orthorhombic ordered Mg0.75Hg0.25O [Cmmm] / r2SCAN / electron density of states mass 0.27 m_e / effective density of conduction states at 300 K 3.5e+18 per cm³ / distance to the next conduction band 4.51 eV / hole mass 1.1 m_e / hole density of states mass 4.0 m_e / effective density of valence states at 300 K 2e+20 per cm³
tetragonal UV2O6 [P4_2/mnm] / r2SCAN+U / electron density of states mass 16 m_e / effective density of conduction states at 300 K 1.6e+21 per cm³ / distance to the next conduction band of its spin 0.00 eV / distance to the conduction bottom of the other spin 0.27 eV / hole mass 3.5 m_e / hole density of states mass 5.7 m_e
α-quartz SiO2 / r2SCAN / electron density of states mass 0.50 m_e / effective density of conduction states at 300 K 8.8e+18 per cm³ / distance to the next conduction band 3.34 eV / hole mass 4.8 m_e / hole density of states mass 12 m_e / effective density of valence states at 300 K 1e+21 per cm³
Tl2Ce2MnS6 [C2/m] / r2SCAN+rVV10 / electron density of states mass 19 m_e / effective density of conduction states at 300 K 2e+21 per cm³ / distance to the next conduction band of its spin 0.00 eV / distance to the conduction bottom of the other spin 0.09 eV / hole mass 3.7 m_e / hole density of states mass 5.1 m_e
tetragonal Ra2NiN2 [I4/mmm] / r2SCAN / electron density of states mass 1.0 m_e / effective density of conduction states at 300 K 2.6e+19 per cm³ / distance to the next conduction band of its spin 0.26 eV / hole mass 11 m_e / hole density of states mass 14 m_e / effective density of valence states at 300 K 1.3e+21 per cm³
orthorhombic PtHI [Ama2] / r2SCAN+rVV10 / electron density of states mass 3.1 m_e / effective density of conduction states at 300 K 1.4e+20 per cm³ / distance to the next conduction band 0.19 eV / hole mass 0.78 m_e / hole density of states mass 1.5 m_e / effective density of valence states at 300 K 4.8e+19 per cm³
monoclinic RbGd(NH2)4 [C2/c] / r2SCAN / electron density of states mass 0.48 m_e / effective density of conduction states at 300 K 8.4e+18 per cm³ / distance to the next conduction band of its spin 1.17 eV / hole mass 7.2 m_e / hole density of states mass 9.1 m_e / effective density of valence states at 300 K 6.9e+20 per cm³
tetragonal Sr2CaAsN [P4/mmm] / r2SCAN+rVV10 / electron density of states mass 0.22 m_e / effective density of conduction states at 300 K 2.7e+18 per cm³ / distance to the next conduction band 0.27 eV / hole mass 0.43 m_e / hole density of states mass 0.65 m_e / effective density of valence states at 300 K 1.3e+19 per cm³
monoclinic YCuSnS3 [P2_1/m] / r2SCAN / electron density of states mass 1.1 m_e / effective density of conduction states at 300 K 3.1e+19 per cm³ / distance to the next conduction band 0.12 eV / hole mass 1.0 m_e / hole density of states mass 1.1 m_e / effective density of valence states at 300 K 2.8e+19 per cm³
orthorhombic YNbPd2Sn2 [Pmn2_1] / r2SCAN / electron density of states mass 1.4 m_e / effective density of conduction states at 300 K 4e+19 per cm³ / distance to the next conduction band 0.00 eV / hole mass 0.91 m_e / hole density of states mass 1.5 m_e / effective density of valence states at 300 K 4.6e+19 per cm³
cubic K2PdH6 [Fm-3m] / r2SCAN / electron density of states mass 1.2 m_e / effective density of conduction states at 300 K 3.5e+19 per cm³ / distance to the next conduction band 2.46 eV / hole mass 4.0 m_e / hole density of states mass 23 m_e / effective density of valence states at 300 K 2.7e+21 per cm³
LiSrAlF6 [P-31c] / r2SCAN / electron density of states mass 0.59 m_e / effective density of conduction states at 300 K 1.1e+19 per cm³ / distance to the next conduction band 1.06 eV / hole mass 22 m_e / hole density of states mass 32 m_e / effective density of valence states at 300 K 4.6e+21 per cm³
monoclinic SrCrThN4 [P2_1/m] / r2SCAN / electron density of states mass 3.2 m_e / effective density of conduction states at 300 K 1.4e+20 per cm³ / distance to the next conduction band 0.24 eV / hole mass 2.2 m_e / hole density of states mass 7.3 m_e / effective density of valence states at 300 K 4.9e+20 per cm³
rhombohedral Cs3Sm3NpS8 [R-3m] / r2SCAN+rVV10 / electron density of states mass 6.3 m_e / effective density of conduction states at 300 K 3.9e+20 per cm³ / distance to the next conduction band of its spin 0.06 eV / hole mass 7.4 m_e / hole density of states mass 5.5 m_e / effective density of valence states at 300 K 3.2e+20 per cm³
orthorhombic C7NBrF4 [Pna2_1] / r2SCAN+rVV10 / electron density of states mass 4.9 m_e / effective density of conduction states at 300 K 2.8e+20 per cm³ / distance to the next conduction band 0.00 eV / hole mass 5.2 m_e / hole density of states mass 4.4 m_e / effective density of valence states at 300 K 2.3e+20 per cm³
cubic Ra2InRuO6 [Fm-3m] / r2SCAN / electron density of states mass 2.8 m_e / effective density of conduction states at 300 K 1.2e+20 per cm³ / distance to the next conduction band of its spin 0.08 eV / hole mass 3.4 m_e / hole density of states mass 5.0 m_e / effective density of valence states at 300 K 2.8e+20 per cm³